First-principles data

crystal, space group, method, resistivity times mean free path along worst axis [×10⁻¹⁶ Ω m²]
Rh1 Sc2 Si3, Cm, r2SCAN, 19.2
B4 Nb1 Ta1, Immm, r2SCAN, 7.46
Hf5 Pd1 Sb3, P6_3/mcm, r2SCAN, 39.4
La4 Mg3 Ni2, P2/m, r2SCAN, 23.8